Calculated properties

Formula	Symmetry	System	Method	Remark	Result
rock-salt zirconium nitride	No. 225	(111) biaxial strain, ε_∥ = -2.4%, ε_⊥ = 0	r²SCAN-L	-	density of states N(E) averaged over approximately E_F ± 0.2 eV 0.321 states/eV per atom; mean magnitude of the group velocity on the Fermi surface 10.17 10⁵ m/s; E(ε) − E(0) 27.65 meV/atom; mean in-plane stress (negative in compression) -15.63 GPa
C30H44N2O4	P-1	-	r²SCAN+rVV10	-	C 2p orbital occupancy per atom 2.9; occupied C 2p band centre relative to the VBM -5.13 eV; H 1s orbital occupancy per atom 0.7; occupied H 1s band centre relative to the VBM -5.36 eV; O 2p orbital occupancy per atom 4.2; occupied O 2p band centre relative to the VBM -4.89 eV
InAlTe3	No. 9	Mg on the In site (MgIn), defect formation energy minimized over growth conditions	r²SCAN+rVV10 with HSE06 band edges	-	formation energy in the 0 charge state with the Fermi level at the valence band maximum 0.98 eV; formation energy in the -1 charge state with the Fermi level at the valence band maximum 1.04 eV
NiHfSnS3	No. 63	-	r²SCAN+rVV10	-	Ni-site V_zz 0.76 ×10²¹ V/m²; EFG asymmetry parameter η at the Ni site 0.77; Ni NQCC (absolute value) 2.98 MHz; highest nuclear quadrupole resonance frequency of nickel 1.63 MHz; Hf-site V_zz -10.5 ×10²¹ V/m²; EFG asymmetry parameter η at the Hf site 0.38
Li5Sn2	No. 166	-	r2SCAN meta-GGA	-	F_vib(50 K) 42 meV/atom; F_vib(100 K) 39 meV/atom; F_vib(200 K) 24 meV/atom; F_vib(298 K) -1 meV/atom; F_vib(600 K) -118 meV/atom; F_vib(1000 K) -331 meV/atom
Cu3V4O12	Im-3	-	r²SCAN+U	-	DOS at the Fermi level 0.21 per eV per atom
Ca3Mo2O7	No. 9	-	r²SCAN+U shifted to the HSE06 gap	-	calculated excess of the optical onset over the energy gap 0.18 eV; direct absorption onset at α = 10 μm⁻¹ 1.97 eV; photovoltaic efficiency limit of a 0.5 μm film from direct optical transitions 19.7 %
Ga0.636Al0.364As	F-43m	random alloy	HSE06 hybrid DFT	-	calculated bandgap 1.9 eV
Ti2CuGe2	No. 12	-	r2SCAN meta-GGA	-	cell volume per atom 15 Å^3/atom
Rb2PtTe2	No. 71	-	r²SCAN+SOC	The undoped crystal's own electrons and holes change the coefficient by 10 μV/K or more up to 10¹⁹ per cm³ at 900 K, and the second set's often at heavier doping and lower temperature too. Those values hang on the gap, and on giving electrons and holes the same relaxation time. r2SCAN usually makes a gap too narrow. HSE06 gives these bands a gap of 1.57 eV	intrinsic S at T = 600 K (DOS scattering model) -913 μV/K; intrinsic S at T = 900 K (DOS scattering model) -632 μV/K
Ba2AgPtO6	No. 87	at a temperature of 300 K	r2SCAN meta-GGA	-	lattice thermal conductivity along the a axis within a single 100 nm grain 1.6 W/m·K; lattice contribution to the thermal conductivity along b within one grain of size 100 nm 1.6 W/m·K; c-axis lattice thermal conductivity of a single 100 nm grain 1.2 W/m·K
SrCoP2O7	No. 14	at a temperature of 300 K	r²SCAN+U	-	lattice thermal conductivity 2.5 W/m·K; κ_lat without phonon-isotope scattering 2.5 W/m·K; polycrystalline lattice thermal conductivity (100 nm grain size) 1.9 W/m·K; thermal diffusivity of the lattice 1.1 mm²/s; isochoric volumetric heat capacity 2.18 MJ/(m³ K); heat-capacity-weighted anharmonic phonon linewidth as a percentage of frequency 2.1